{"compound": "BaZnGe", "space_group": "P63/mmc", "method": "PBEsol, quasi-harmonic to first order, at constant pressure, with the electrons' part, if any", "Cp at 300 K (PBEsol) [J/(mol K)]": 74.7}